r2SCAN meta-GGA run on AgCoZr₂ [No. 123] finished: hull distance = 80 meV/atom, cohesive energy per atom = 4.88 eV/atom, electronic density of states at the Fermi level N(EF) = 0.75 per eV per atom, γ_band = 7.08 mJ/(mol K²), calculated density = 7.92 g/cc
r2SCAN meta-GGA run on Mg3IrGa3Ge2 [P-62m] finished: hull distance = 39 meV/atom, cohesive energy per atom = 3.50 eV/atom, electronic density of states at the Fermi level N(EF) = 0.38 per eV per atom, γ_band = 8.10 mJ/(mol K²), calculated density = 6.53 g/cc, formation energy with SOC = -0.320 eV/atom
r2SCAN meta-GGA run on Mg2Ag5Sn [I4/mmm] finished: hull distance = 45 meV/atom, cohesive energy per atom = 2.71 eV/atom, electronic density of states at the Fermi level N(EF) = 0.28 per eV per atom, γ_band = 5.20 mJ/(mol K²), calculated density = 7.95 g/cc, formation energy with SOC = -0.082 eV/atom
r2SCAN meta-GGA run on AcF₈Pd₂ [No. 71] finished: hull distance = 84 meV/atom, cohesive energy per atom = 4.21 eV/atom, electronic density of states at the Fermi level N(EF) = 0.17 per eV per atom, γ_band = 4.5 mJ/(mol K²), calculated density = 6.08 g/cc, formation energy with SOC = -2.507 eV/atom
r2SCAN meta-GGA run on AlInMg₄Pt₂ [No. 187] finished: hull distance = 34 meV/atom, cohesive energy per atom = 3.69 eV/atom, electronic density of states at the Fermi level N(EF) = 0.30 per eV per atom, γ_band = 5.60 mJ/(mol K²), calculated density = 6.98 g/cc, formation energy with SOC = -0.652 eV/atom
r2SCAN+rVV10 run on SbScSr [No. 139] finished: hull distance = 26 meV/atom, cohesive energy per atom = 3.98 eV/atom, electronic density of states at the Fermi level N(EF) = 0.65 per eV per atom, γ_band = 4.62 mJ/(mol K²), calculated density = 4.69 g/cc, formation energy with SOC = -0.992 eV/atom
r2SCAN meta-GGA run on Ca₅InSn₄ [No. 123] finished: hull distance = 74 meV/atom, cohesive energy per atom = 3.24 eV/atom, electronic density of states at the Fermi level N(EF) = 0.37 per eV per atom, γ_band = 8.7 mJ/(mol K²), calculated density = 4.74 g/cc, formation energy with SOC = -0.657 eV/atom
r2SCAN meta-GGA run on Sc₂SeTe [No. 194] finished: hull distance = 0.0 meV/atom, cohesive energy per atom = 4.82 eV/atom, electronic density of states at the Fermi level N(EF) = 0.37 per eV per atom, γ_band = 3.52 mJ/(mol K²), calculated density = 5.45 g/cc, formation energy with SOC = -1.606 eV/atom